Within DFT-r2SCAN, CeRh6Sb in Fm-3m is found to have a unit cell volume of 500.8 Å³, a number of formula units Z of 4 and a volume per atom of 15.65 Å³.
Rb3La3S3Te2Se in Cm, monoclinic was studied in DFT-PBEsol, where its unit cell volume equals 799.8 Å³ and its number of formula units Z equals 2.
Within DFT-r2SCAN, B2 PtAl in Pm-3m is found to have a unit cell volume (Z = 1) of 28.81 Å³.
SrMg2As2O8 in R-3 was studied in DFT-PBEsol, where its unit cell volume (hexagonal axes, Z = 3) equals 474.4 Å³.
the niobium molybdenum oxide NbMoO4 in Cmmm, orthorhombic was studied in DFT-r2SCAN, where its unit cell volume equals 141.0 Å³ and its number of atoms in the cell equals 12.
Within AM05, NaCl-type LaP is found to have a unit cell volume (Z = 4) of 214.1 Å³.
Within DFT-r2SCAN, the magnesium zinc mercury telluride MgZnHgTe3 in Imm2, orthorhombic is found to have a unit cell volume of 390.4 Å³, a number of atoms in the cell of 12 and a volume per atom of 32.53 Å³.
Cd4ZnS3Te2 in I4mm, tetragonal was studied in DFT (LDA), where its unit cell volume equals 435.5 Å³, its number of atoms in the cell equals 20 and its volume per atom equals 21.78 Å³.